Computed values

## Mg2 Mo1 O6 W1 (space group P1)
r²SCAN+U results
mean Bader basin volume (Mg): 4.7 Å³
mean Bader basin volume (W): 9.7 Å³
mean Bader basin volume (Mo): 12.4 Å³
mean Bader basin volume (O): 13.1 Å³

## Al1 In1 Li2 Te4 (space group I-4)
r²SCAN+rVV10 results
mean Bader charge (Li): 0.87 e
mean Bader charge (In): 0.86 e
mean Bader charge (Al): 2.02 e
mean Bader charge (Te): -1.16 e

## MgHgZn2Se4 (space group I-42m), Zn vacancy, in the growth that favours it most
r²SCAN+rVV10 with HSE06 band edges results
remark: further charges may be stable
formation energy with Fermi level at valence band top (charge +4): 2.18 eV
formation energy with Fermi level at valence band top (charge +3): 1.70 eV
formation energy with Fermi level at valence band top (charge +2): 1.53 eV
formation energy with Fermi level at valence band top (charge 0): 2.13 eV
formation energy with Fermi level at valence band top (charge -1): 2.52 eV
formation energy with Fermi level at valence band top (charge -2): 3.41 eV

## In2 Mg1 Sr1 (space group P21/m), no spin
r²SCAN+rVV10 results
volume: 28.0 Å³ per atom

## Nb6Rh5Ir (space group Immm)
r2SCAN results
reflectance (450 nm): 62 %
reflectance (550 nm): 63 %
reflectance (633 nm): 59 %
reflectance (650 nm): 59 %

## Al2(CN2)3 (space group R-3c), electrons
HSE06 + SOC results
highest power factor over relaxation time (300 K): 4.1 ×10¹⁰ W/(m K² s)
highest power factor over relaxation time (600 K): 12 ×10¹⁰ W/(m K² s)
highest power factor over relaxation time (900 K): 23 ×10¹⁰ W/(m K² s)

## In0.25Ga0.75As0.1875Sb0.8125/Al0.0625Ga0.9375Sb heterojunction on a (001) GaSb substrate
HSE06 + SOC results
electron barrier from the first layer into the second: 0.314 eV
hole barrier from the first layer into the second: -0.00927 eV
calculated first layer's gap: 0.335 eV
calculated second layer's gap: 0.640 eV

## As4 Hf2 Ni2 Pt2 Zr1 (space group Pm)
r2SCAN results
states at the Fermi level: 0.22 per eV per atom

## Al1 In1 N2 (space group I-42d), electron transport
HSE06 + SOC results
Seebeck coefficient at 900 K (doping 1e+18 per cm³): -446 μV/K
Seebeck coefficient at 900 K (doping 1e+19 per cm³): -253 μV/K
Seebeck coefficient at 900 K (doping 1e+20 per cm³): -96 μV/K

## Cr1 Sn2 (space group Fddd)
r2SCAN results
formation energy: 0.12 eV per atom

## Mg6 Pd1 Pt5 (space group Cmmm)
r2SCAN results
plasma frequency: 6.58 eV
rms Fermi velocity: 11.4 ×10⁵ m/s
resistivity times mean free path: 13.3 ×10⁻¹⁶ Ω m²
lowest plasma frequency: 6.05 eV
highest plasma frequency: 7.48 eV
resistivity times mean free path along best axis: 10.1 ×10⁻¹⁶ Ω m²

## Ta6MnAl (space group Pm-3)
r²SCAN + SOC results
orbital moments (spins along a, Ta): -0.034 μB
orbital moments (spins along a, Mn): -0.036 μB
orbital moments (spins along a, Al): 0.003 μB